Simulation summary

Pt4MgGa5 in Cm was studied in SG4 (remark: doubtful: it includes the strain energy of another functional's geometry), where its mixing energy relative to Pt2Mg3 and Pt2Ga3 in the P-3m1 structure equals -37.04 meV/atom.